First-principles data

crystal & symmetry & functional & result \\
\hline
SrLa5Zn6 & Cmmm & r2SCAN & magnetization 0.031 T; spin polarization P at the Fermi energy 8 % \\
Cs$_{2}$AgFe$_{3}$F$_{12}$ & P-1 & r²SCAN+U & magnetization 0.20 T \\
Ti$_{5}$NbBi$_{2}$ & P-4m2 & r2SCAN & magnetization 0.35 T; spin polarization P at the Fermi energy -16 % \\
NiPtRhO$_{6}$ & P-31c & r²SCAN+U & magnetization 0.12 T; spin polarization P at the Fermi energy -100 % \\
MoNi$_{8}$Ir$_{2}$ & P-1 & r2SCAN & magnetization 0.42 T; spin polarization P at the Fermi energy -33 % \\
Ti$_{2}$Rh$_{3}$Sn$_{2}$ & R3m & r2SCAN & magnetization 0.097 T; spin polarization P at the Fermi energy 99 % \\
KBeTiS$_{3}$ & Cmcm & r2SCAN & magnetization 0.096 T; spin polarization P at the Fermi energy 100 % \\
C$_{12}$H$_{14}$CoN$_{4}$O$_{6}$S$_{2}$ & P2$_{1}$/c & r²SCAN+rVV10 & magnetization 0.082 T \\
Na5PuO6 & C2/m & r²SCAN+U & magnetization 0.076 T \\
Rb$_{2}$HgNp$_{3}$O$_{12}$ & C2/m & r2SCAN & magnetization 0.036 T \\
LiCaCrF$_{6}$ & P-31c & r²SCAN+U & magnetization 0.32 T \\
rhombohedral Rb4Ce3USe8 & R-3m & r²SCAN+rVV10 & magnetization 0.13 T \\